Calculated properties

* SrCoN3 in C2/m: r2SCAN meta-GGA average Sr Bader charge 1.56 e, average Co Bader charge 0.74 e, average N Bader charge -0.77 e
* Pd2PtGe in P4/mmm: r2SCAN meta-GGA average Pd Bader charge -0.08 e, average Pt Bader charge -0.46 e, average Ge Bader charge 0.63 e
* Zn2Ga3Sn in Cmcm: r2SCAN meta-GGA average Zn Bader charge 0.01 e, average Ga Bader charge -0.03 e, average Sn Bader charge 0.06 e
* LaZr2Zn in P4mm: r2SCAN meta-GGA average La Bader charge 0.64 e, average Zr Bader charge 0.31 e, average Zn Bader charge -1.06 e
* KYCrCl6 in C2/c: r²SCAN+U+rVV10 average K Bader charge 0.88 e, average Y Bader charge 2.18 e, average Cr Bader charge 1.40 e, average Cl Bader charge -0.74 e
* Sr4GeTe5 in I4: r²SCAN+rVV10 average Sr Bader charge 1.47 e, average Ge Bader charge 0.55 e, average Te Bader charge -1.29 e
* GdNi9In2 in P4/mbm: r2SCAN meta-GGA average Gd Bader charge 1.59 e, average Ni Bader charge -0.27 e, average In Bader charge 0.40 e
* MnCr2VO6 in P1: r²SCAN+U average Mn Bader charge 1.59 e, average Cr Bader charge 1.87 e, average V Bader charge 2.17 e, average O Bader charge -1.25 e
* V5W7 in C2/m: r2SCAN meta-GGA average V Bader charge 0.64 e, average W Bader charge -0.46 e
* VCr in Pm-3m: r2SCAN meta-GGA average V Bader charge 0.45 e, average Cr Bader charge -0.45 e
* Na3Al(SO4)3 in R-3: r2SCAN meta-GGA average Na Bader charge 0.91 e, average Al Bader charge 2.63 e, average S Bader charge 4.11 e, average O Bader charge -1.47 e
* Y6CS2 in C2/m: r²SCAN+rVV10 average Y Bader charge 1.02 e, average C Bader charge -2.46 e, average S Bader charge -1.83 e
* Y2Sc4Ni3C3 in C2/c: r2SCAN meta-GGA average Y Bader charge 1.74 e, average Sc Bader charge 1.60 e, average Ni Bader charge -1.13 e, average C Bader charge -2.17 e
* Ba2Pd2Bi in C2/c: r²SCAN+rVV10 average Ba Bader charge 1.18 e, average Pd Bader charge -0.82 e, average Bi Bader charge -0.73 e
* Li5V(PO4)2F2 in P2_1/c: r²SCAN+U average Li Bader charge 0.91 e, average V Bader charge 2.03 e, average P Bader charge 3.88 e, average O Bader charge -1.58 e, average F Bader charge -0.84 e
* Sc3Ni2In3 in P-62m: r2SCAN meta-GGA average Sc Bader charge 1.49 e, average Ni Bader charge -1.28 e, average In Bader charge -0.64 e
* Hf2Pd8P in Immm: r2SCAN meta-GGA average Hf Bader charge 1.86 e, average Pd Bader charge -0.47 e, average P Bader charge 0.06 e
* Ba12Pd5Au in C2/m: r²SCAN+rVV10 average Ba Bader charge 0.81 e, average Pd Bader charge -1.63 e, average Au Bader charge -1.57 e
* K2HfTiO5 in Cmc2_1: r2SCAN meta-GGA average K Bader charge 0.84 e, average Hf Bader charge 2.66 e, average Ti Bader charge 2.25 e, average O Bader charge -1.32 e
* MgCu4ZnIn2 in P4/mmm: r2SCAN meta-GGA average Mg Bader charge 1.59 e, average Cu Bader charge -0.45 e, average Zn Bader charge 0.21 e, average In Bader charge -0.01 e
* C4H6O3 in P2_1/c: r²SCAN+rVV10 average C Bader charge 0.51 e, average H Bader charge 0.27 e, average O Bader charge -1.23 e
* V2CrIrN in P4/mmm: r2SCAN meta-GGA average V Bader charge 1.29 e, average Cr Bader charge 0.98 e, average Ir Bader charge -1.81 e, average N Bader charge -1.76 e
* Ti3TaIr12 in P4/mmm: r2SCAN meta-GGA average Ti Bader charge 1.64 e, average Ta Bader charge 1.79 e, average Ir Bader charge -0.56 e
* FeOF in P2_1/c: r²SCAN+U average Fe Bader charge 1.97 e, average O Bader charge -1.18 e, average F Bader charge -0.79 e